Computed values

Calculations on RaBe2P2 [I4/mmm] with PET-MAD-S 1.6 (machine-learned potential) yield a unit cell volume of 192.1 Å³ and a number of atoms in the cell of 10.

Calculations on MnSi₂W [Amm2] with MACE-MPA-0 (machine-learned potential) yield a unit cell volume of 105.8 Å³ and a number of atoms in the cell of 8.

With r2SCAN+rVV10, we obtain for DyNaO₆SrW [F4̄3m] a unit cell volume of 554.8 Å³, a number of atoms in the cell of 40 and a volume per atom of 13.87 Å³.

Calculations on Cs₂O₃RbSb [P2₁3] with r2SCAN meta-GGA yield a unit cell volume (28 atoms) of 730.2 Å³.

With r2SCAN+rVV10, we obtain for C₁₀H₁₀N₂S₆ [P1̄] a unit cell volume of 676.5 Å³ and a number of atoms in the cell of 56.

With RPBE, we obtain for wurtzite AlN [P63mc] a unit cell volume (Z = 2) of 43.61 Å³.

With GGA-PBEsol, we obtain for InNi₂U [Fm3̄m] a unit cell volume (16 atoms) of 259.7 Å³.

With r2SCAN+rVV10, we obtain for C₇H₆N₂O₃S₂ [C2/c] a unit cell volume of 1630 Å³ and a number of formula units Z of 8.

With PET-MAD-S 1.6 (machine-learned potential), we obtain for CsF₆RbW [P3m1] a unit cell volume of 160.6 Å³, a number of formula units Z of 1 and a volume per atom of 17.85 Å³.

With MACE-MPA-0 (machine-learned potential), we obtain for BaO₂Sc₂ [I4/mmm] a unit cell volume of 251.4 Å³ and a number of formula units Z of 2.

Calculations on MgSc₂Sn [P4/mmm] with PET-OMAD-S (machine-learned potential) yield a unit cell volume (4 atoms) of 85.97 Å³.

Calculations on ReMo2PtTe8 [P2/m] with optB88-vdW yield a unit cell volume (12 atoms) of 325.0 Å³ and a volume per atom of 27.08 Å³.